## Pd₆Ag₂BAs (R3̄)
r2SCAN meta-GGA results
mean Bader charge (Pd): -0.11 e
mean Bader charge (Ag): 0.15 e
mean Bader charge (B): 0.29 e
mean Bader charge (As): 0.06 e

## Hg₂SnS₂Br₂ (P2₁/c)
r²SCAN+rVV10 results
mean Bader charge (Hg): 0.60 e
mean Bader charge (Sn): 1.17 e
mean Bader charge (S): -0.57 e
mean Bader charge (Br): -0.61 e

## Rb₂CuZn₃F₁₂ (P2₁/m)
r2SCAN meta-GGA results
mean Bader charge (Rb): 0.94 e
mean Bader charge (Cu): 1.76 e
mean Bader charge (Zn): 1.62 e
mean Bader charge (F): -0.71 e

## LaY2Ni2B2N3 (I4/mmm)
r2SCAN meta-GGA results
mean Bader charge (La): 1.78 e
mean Bader charge (Y): 1.91 e
mean Bader charge (Ni): -0.22 e
mean Bader charge (B): 0.47 e
mean Bader charge (N): -2.04 e

## Ba₅Si₂N₆ (C2/m)
r2SCAN meta-GGA results
mean Bader charge (Ba): 1.37 e
mean Bader charge (Si): 3.04 e
mean Bader charge (N): -2.16 e